HSE06 predicts that ordered Ba$_{0.5}$Sr$_{0.5}$Te$_{0.5}$Se$_{0.5}$ in R3m has a theoretical E$_g$ of 2.42 eV. r²SCAN+rVV10 gives CuSiS$_3$ in C2/m an atomic volume of 19.9 A^3/atom. r²SCAN gives Y$_3$Co$_4$Ge$_{13}$ in Pm-3n an EFG V$_{zz}$ (Y) of 6.10 ×10²¹ V/m², an electric field gradient asymmetry η at the yttrium nucleus of 0.00, an EFG V$_{zz}$ (Co) of 1.90 ×10²¹ V/m², an electric field gradient asymmetry η at the cobalt nucleus of 0.00, a Co quadrupolar coupling constant C$_Q$ (absolute value) of 19.3 MHz and a maximum cobalt nuclear quadrupole resonance (NQR) frequency of 4.13 MHz. r²SCAN+rVV10 gives LiZr$_2$Te$_4$ in P2/m an atomic volume of 27.7 A^3/atom.